| crystal | space group | system | functional | share of Y d at the bottom of a free layer's empty states [%] |
|---|---|---|---|---|
| yttrium oxide bromide (YOBr) | P4/nmm | orbitals: Br O Y | r²SCAN+D4 | 39 |